Computed values

Crystal & Symmetry & Functional & Result \\
\hline
Pt$_2$Cu$_3$Zn$_4$ & C2/m, No. 12 & r²SCAN & average Bader charge of Pt -0.98 e; average Bader charge of Cu 0.09 e; average Bader charge of Zn 0.42 e \\
Ti$_2$MnFe$_3$ & R$\bar{3}$m, No. 166 & r²SCAN & average Bader charge of Ti 1.25 e; average Bader charge of Mn -0.42 e; average Bader charge of Fe -0.69 e \\
Ag$_3$Cr$_2$O$_8$ & Cmce, No. 64 & r²SCAN & average Bader charge of Ag 0.95 e; average Bader charge of Cr 2.17 e; average Bader charge of O -0.90 e \\
Ca5Ag2Au & I4/mcm & r²SCAN & average Bader charge of Ca 1.27 e; average Bader charge of Ag -1.74 e; average Bader charge of Au -2.72 e \\
TbFe6Ge6 & Cmcm & r²SCAN & average Bader charge of Tb 1.46 e; average Bader charge of Fe 0.15 e; average Bader charge of Ge -0.39 e \\
C$_{11}$H$_{12}$N$_2$O$_3$S & P$\bar{1}$, No. 2 & r2SCAN+rVV10 & average Bader charge of C 0.41 e; average Bader charge of H 0.13 e; average Bader charge of O -1.19 e; average Bader charge of N -1.32 e; average Bader charge of S 0.14 e \\
Ag$_2$PbSeS & I4cm, No. 108 & r2SCAN+rVV10 & average Bader charge of Ag 0.33 e; average Bader charge of Pb 0.95 e; average Bader charge of Se -0.80 e; average Bader charge of S -0.81 e \\
C$_{16}$H$_{12}$O$_{10}$ & P$\bar{1}$, No. 2 & r2SCAN+rVV10 & average Bader charge of C 0.48 e; average Bader charge of H 0.39 e; average Bader charge of O -1.24 e \\